Simulation summary

[r²SCAN] Zr2Re3Fe (space group R-3m, #166): net magnetic moment per f.u. = 3.13 μ_B
[r²SCAN] Cs2AgMoCl6 (space group Fm-3m): net magnetic moment per f.u. = 0.00 μ_B
[r²SCAN] La3Si (space group Pnma, #62) (remark: the magnetic order is undecided): net magnetic moment per f.u. = 0.98 μ_B
[r²SCAN+U+rVV10] TlMoH2Br8 (space group P-1, #2): net magnetic moment per f.u. = 1.00 μ_B